{"formula": "Sc3Pd3Ge2Si", "sg": "P-62m", "xc": "DFT (r2SCAN)", "⟨q_Bader⟩(Sc) [e]": 1.60, "⟨q_Bader⟩(Pd) [e]": -0.87, "⟨q_Bader⟩(Ge) [e]": -1.07, "⟨q_Bader⟩(Si) [e]": -0.04}
{"formula": "Sc2SbSe", "sg": "R-3m", "xc": "DFT (r2SCAN)", "⟨q_Bader⟩(Sc) [e]": 1.59, "⟨q_Bader⟩(Sb) [e]": -1.64, "⟨q_Bader⟩(Se) [e]": -1.53}
{"formula": "CuTlBr5", "sg": "C2/c", "xc": "r²SCAN+U+rVV10", "⟨q_Bader⟩(Tl) [e]": 1.11, "⟨q_Bader⟩(Cu) [e]": 0.77, "⟨q_Bader⟩(Br) [e]": -0.38}
{"formula": "Zn2Hf4CN", "sg": "P-3m1", "xc": "DFT (r2SCAN)", "⟨q_Bader⟩(Hf) [e]": 1.60, "⟨q_Bader⟩(Zn) [e]": -1.07, "⟨q_Bader⟩(C) [e]": -2.25, "⟨q_Bader⟩(N) [e]": -2.02}
{"formula": "CoLa3Te", "sg": "Pnma", "xc": "r²SCAN+rVV10", "⟨q_Bader⟩(La) [e]": 1.06, "⟨q_Bader⟩(Co) [e]": -1.76, "⟨q_Bader⟩(Te) [e]": -1.43}
{"formula": "Pd6Ni2Mn", "sg": "C2/m", "xc": "DFT (r2SCAN)", "⟨q_Bader⟩(Mn) [e]": 0.92, "⟨q_Bader⟩(Ni) [e]": 0.29, "⟨q_Bader⟩(Pd) [e]": -0.25}
{"formula": "Mn3Si4", "sg": "I4/mmm", "xc": "DFT (r2SCAN)", "⟨q_Bader⟩(Mn) [e]": -0.19, "⟨q_Bader⟩(Si) [e]": 0.14}
{"formula": "Ag3SAt", "sg": "P21", "xc": "r²SCAN+rVV10", "⟨q_Bader⟩(Ag) [e]": 0.32, "⟨q_Bader⟩(S) [e]": -0.70, "⟨q_Bader⟩(At) [e]": -0.25}
{"formula": "Zn8Y", "sg": "I4/mmm", "xc": "DFT (r2SCAN)", "⟨q_Bader⟩(Y) [e]": 1.48, "⟨q_Bader⟩(Zn) [e]": -0.18}
{"formula": "RuScB2", "sg": "Pnma", "xc": "DFT (r2SCAN)", "⟨q_Bader⟩(Sc) [e]": 1.62, "⟨q_Bader⟩(Ru) [e]": -0.44, "⟨q_Bader⟩(B) [e]": -0.59}
{"formula": "CmSeBr", "sg": "P21/c", "xc": "r²SCAN+rVV10", "average Bader charge of Cm [e]": 1.84, "⟨q_Bader⟩(Se) [e]": -1.14, "⟨q_Bader⟩(Br) [e]": -0.70}
{"formula": "MnNiCuGa", "sg": "F-43m", "xc": "DFT (r2SCAN)", "⟨q_Bader⟩(Mn) [e]": 0.66, "⟨q_Bader⟩(Ni) [e]": -0.51, "⟨q_Bader⟩(Cu) [e]": -0.29, "⟨q_Bader⟩(Ga) [e]": 0.14}
{"formula": "SnAc3N", "sg": "Pm-3m", "xc": "r²SCAN+rVV10", "⟨q_Bader⟩(Ac) [e]": 1.35, "⟨q_Bader⟩(Sn) [e]": -2.05, "⟨q_Bader⟩(N) [e]": -2.00}
{"formula": "Sn5SrCl12", "sg": "C2/m", "xc": "r²SCAN+rVV10", "⟨q_Bader⟩(Sr) [e]": 1.63, "⟨q_Bader⟩(Sn) [e]": 1.35, "⟨q_Bader⟩(Cl) [e]": -0.70}
{"formula": "C18H13N5", "sg": "P-1", "xc": "r²SCAN+rVV10", "⟨q_Bader⟩(C) [e]": 0.30, "⟨q_Bader⟩(H) [e]": 0.07, "⟨q_Bader⟩(N) [e]": -1.24}
{"formula": "HgSrAs2O7", "sg": "P-1", "xc": "DFT (r2SCAN)", "⟨q_Bader⟩(Sr) [e]": 1.71, "⟨q_Bader⟩(Hg) [e]": 1.19, "⟨q_Bader⟩(As) [e]": 2.81, "⟨q_Bader⟩(O) [e]": -1.22}
{"formula": "Ga6AuY", "sg": "P4/mmm", "xc": "DFT (r2SCAN)", "⟨q_Bader⟩(Y) [e]": 1.69, "⟨q_Bader⟩(Au) [e]": -1.11, "⟨q_Bader⟩(Ga) [e]": -0.10}
{"formula": "AgIrZrSc", "sg": "F-43m", "xc": "DFT (r2SCAN)", "⟨q_Bader⟩(Sc) [e]": 1.61, "⟨q_Bader⟩(Zr) [e]": 1.61, "⟨q_Bader⟩(Ir) [e]": -2.27, "⟨q_Bader⟩(Ag) [e]": -0.94}
{"formula": "MoNb2Ti3B4", "sg": "Amm2", "xc": "DFT (r2SCAN)", "⟨q_Bader⟩(Ti) [e]": 1.16, "⟨q_Bader⟩(Nb) [e]": 0.80, "⟨q_Bader⟩(Mo) [e]": 0.29, "⟨q_Bader⟩(B) [e]": -1.34}
{"formula": "Ti5WSn2", "sg": "I4/mmm", "xc": "DFT (r2SCAN)", "⟨q_Bader⟩(Ti) [e]": 0.85, "⟨q_Bader⟩(W) [e]": -1.94, "⟨q_Bader⟩(Sn) [e]": -1.16}
{"formula": "Mo2S3", "sg": "P21/m", "xc": "DFT (r2SCAN)", "⟨q_Bader⟩(Mo) [e]": 1.22, "⟨q_Bader⟩(S) [e]": -0.81}
{"formula": "TbHI2", "sg": "R3m", "xc": "r²SCAN+rVV10", "⟨q_Bader⟩(Tb) [e]": 1.84, "⟨q_Bader⟩(H) [e]": -0.63, "⟨q_Bader⟩(I) [e]": -0.60}
{"formula": "CaReO4", "sg": "Pbcn", "xc": "DFT (r2SCAN)", "⟨q_Bader⟩(Ca) [e]": 1.66, "⟨q_Bader⟩(Re) [e]": 2.78, "⟨q_Bader⟩(O) [e]": -1.11}
{"formula": "Al2NiTi6", "sg": "P-62m", "xc": "DFT (r2SCAN)", "⟨q_Bader⟩(Ti) [e]": 0.89, "⟨q_Bader⟩(Ni) [e]": -2.19, "⟨q_Bader⟩(Al) [e]": -1.56}
{"formula": "ordered Mg0.75Cd0.25Te", "sg": "P-4m2", "xc": "r²SCAN+rVV10", "⟨q_Bader⟩(Mg) [e]": 1.60, "⟨q_Bader⟩(Cd) [e]": 0.62, "⟨q_Bader⟩(Te) [e]": -1.36}
{"formula": "Ag4IBrCl2", "sg": "I-4", "xc": "r²SCAN+rVV10", "⟨q_Bader⟩(Ag) [e]": 0.50, "⟨q_Bader⟩(I) [e]": -0.32, "⟨q_Bader⟩(Br) [e]": -0.49, "⟨q_Bader⟩(Cl) [e]": -0.59}
{"formula": "PuBr3Cl", "sg": "Imma", "xc": "r²SCAN+rVV10", "⟨q_Bader⟩(Pu) [e]": 2.09, "⟨q_Bader⟩(Br) [e]": -0.49, "⟨q_Bader⟩(Cl) [e]": -0.62}
{"formula": "Ag3Pd2Sr3", "sg": "Cmcm", "xc": "DFT (r2SCAN)", "⟨q_Bader⟩(Sr) [e]": 1.36, "⟨q_Bader⟩(Pd) [e]": -0.98, "⟨q_Bader⟩(Ag) [e]": -0.71}
{"formula": "ZrNpRb2O6", "sg": "Fm-3m", "xc": "r²SCAN+U", "⟨q_Bader⟩(Rb) [e]": 0.84, "⟨q_Bader⟩(Np) [e]": 2.84, "⟨q_Bader⟩(Zr) [e]": 2.67, "⟨q_Bader⟩(O) [e]": -1.20}
{"formula": "CdAl3B4O12", "sg": "R32", "xc": "DFT (r2SCAN)", "⟨q_Bader⟩(Cd) [e]": 1.42, "⟨q_Bader⟩(Al) [e]": 2.61, "⟨q_Bader⟩(B) [e]": 2.44, "⟨q_Bader⟩(O) [e]": -1.58}
{"formula": "Ba3Te2F2", "sg": "C2/m", "xc": "r²SCAN+rVV10", "⟨q_Bader⟩(Ba) [e]": 1.50, "⟨q_Bader⟩(Te) [e]": -1.38, "⟨q_Bader⟩(F) [e]": -0.87}
{"formula": "HfTi5Fe4", "sg": "P4/mmm", "xc": "DFT (r2SCAN)", "⟨q_Bader⟩(Hf) [e]": -0.33, "⟨q_Bader⟩(Ti) [e]": 1.17, "⟨q_Bader⟩(Fe) [e]": -1.37}